First-principles data

| compound | symmetry | functional | remark | result |
|---|---|---|---|---|
| MnCr3Nb2 | R-3m | DFT-r2SCAN | - | conventional cell volume (hexagonal axes) 253.3 Å³; number of formula units Z 3 |
| Sn2F3Br | Cmcm | DFT (LDA) | - | conventional cell volume (24 atoms) 465.1 Å³; volume per atom 19.38 Å³ |
| NiPtZr2Ge2 | P-4m2 | DFT-PBEsol | - | conventional cell volume 107.4 Å³; number of formula units Z 1; volume per atom 17.90 Å³ |
| Gd5O4(SeO3)2Cl3 | C2/m | DFT-r2SCAN | - | conventional cell volume (40 atoms) 669.6 Å³; volume per atom 16.74 Å³ |
| columbite-(Mn) (manganese(II) niobate) | - | DFT-r2SCAN | - | conventional cell volume 420.8 Å³; number of atoms in the cell 36 |
| MnFe2Pt2Pd5 | P4mm | DFT-PBEsol | - | conventional cell volume (Z = 1) 141.0 Å³ |
| tetragonal CHN | I4mm | HSE06+D3 | doubtful: two programs disagree under rVV10 | conventional cell volume (6 atoms) 83.25 Å³; volume per atom 13.88 Å³ |
| VPdAl2 | P4/mmm | DFT-HSE06 | - | conventional cell volume 56.41 Å³; number of formula units Z 1 |
| YPd2Al | P63/mmc | DFT-r2SCAN | - | conventional cell volume (Z = 2) 149.7 Å³ |
| Li3TaO4 | Pmn21 | PET-MAD-S 1.6 (machine-learned potential) | - | conventional cell volume 178.8 Å³; number of formula units Z 2 |
| ordered Sn0.8Si0.2 | P-3 | DFT-r2SCAN | - | conventional cell volume (70 atoms) 2230 Å³ |
| Nb2TiTe6 | R-3 | vdW-DF-cx | - | conventional cell volume (hexagonal axes, Z = 3) 691.2 Å³ |